Crystal  Symmetry  Theory  Remark  Result
Na2BeO2  P2_1/c  r²SCAN  -  unit-cell volume 465.2 Å³; number of formula units Z 8
AgZn2AlO4  Fmm2  r²SCAN  -  unit cell volume (32 atoms) 388.9 Å³; volume per atom 12.15 Å³
InP  -  GGA-PBEsol  -  cell volume (Z = 4) 202.2 Å³
CsRb2TlCl6  R-3  r2SCAN+rVV10  -  unit-cell volume (hexagonal axes) 1066 Å³; number of atoms in the cell 30
HfAl4C4  P-3m1  r²SCAN  -  unit cell volume 210.1 Å³; number of atoms in the cell 18; volume per atom 11.67 Å³
ordered Mg0.5Hg0.25Zn0.25Te  Pmm2  N12  -  unit-cell volume (8 atoms) 258.4 Å³; volume per atom 32.30 Å³
Ag3In2  P-3m1  r²SCAN  -  unit cell volume 105.6 Å³; number of atoms in the cell 5
SrAl2ZrO6  P4/mmm  r²SCAN  -  conventional cell volume (10 atoms) 100.1 Å³
HgInPTe  R3m  GGA-PBEsol  -  cell volume V (hexagonal axes) 353.9 Å³; number of formula units Z 3
Zr8Co3Pd  C222  r²SCAN  -  cell volume V (24 atoms) 455.0 Å³
RbSbO3  I4_1md  r²SCAN  -  conventional cell volume 599.2 Å³; number of atoms in the cell 40; volume per atom 14.98 Å³
Ag2MgO4  I41/amd  r²SCAN  -  cell volume V (28 atoms) 375.5 Å³
tetragonal SnP  -  r²SCAN  -  unit cell volume (4 atoms) 89.76 Å³; volume per atom 22.44 Å³
WAl2Mo2C5  R3m  SevenNet-0 (machine-learned potential)  -  unit cell volume (hexagonal axes) 312.4 Å³; number of atoms in the cell 30; volume per atom 10.41 Å³
Ba2PCl  R-3m  r2SCAN+rVV10  -  unit cell volume (hexagonal axes, 12 atoms) 417.5 Å³
Li2CaOs2O7  I4/mmm  r²SCAN  -  volume of the conventional unit cell (24 atoms) 264.0 Å³
Sr2SnSbSe5  Cmc2_1  r2SCAN+rVV10  -  volume of the unit cell 1019 Å³; number of formula units Z 4
Mn2Ni2Be  I4/mmm  r2SCAN+rVV10  -  cell volume 109.5 Å³; number of atoms in the cell 10
SrY2Al9  R-3m  r²SCAN  -  volume of the unit cell (hexagonal axes, 36 atoms) 728.3 Å³
Li3CoO4  Cmmm  SevenNet-l3i5 (machine-learned potential)  not the ground state  unit cell volume 133.3 Å³; number of atoms in the cell 16; volume per atom 8.330 Å³
Cd4ZnS5  R3m  r²SCAN  -  unit cell volume (hexagonal axes) 725.4 Å³; number of formula units Z 3
MgSbS2I  C2/m  LDA  -  unit cell volume 472.8 Å³; number of formula units Z 4
Ti2CrRh5  Pbam  r²SCAN  -  cell volume V (16 atoms) 224.6 Å³
NaCuSe  P6_3/mmc  r²SCAN  -  conventional cell volume 119.4 Å³; number of atoms in the cell 6; volume per atom 19.90 Å³
SnSi3CGe3  Cm  GFN1-xTB (tight binding)  -  volume of the unit cell (16 atoms) 322.0 Å³
CoNi2Ag  R-3m  r²SCAN  -  unit-cell volume (hexagonal axes) 148.3 Å³; number of atoms in the cell 12
HfZrTi2O8  Pm  GGA-PBE  -  volume of the conventional unit cell 141.4 Å³; number of formula units Z 1; volume per atom 11.78 Å³
In3NAs2  P3m1  SevenNet-0 (machine-learned potential)  -  unit cell volume (6 atoms) 147.5 Å³; volume per atom 24.58 Å³
PdSi  P4/nmm  LDA  -  volume of the unit cell (Z = 2) 55.08 Å³; volume per atom 13.77 Å³
MnAl  Pm-3m  r²SCAN  doubtful  unit cell volume 27.74 Å³; number of formula units Z 1
Ca2STe  R3m  r²SCAN  -  cell volume (hexagonal axes) 335.1 Å³; number of formula units Z 3
AlW6  Fmmm  GGA-PBEsol  -  unit cell volume (Z = 4) 438.1 Å³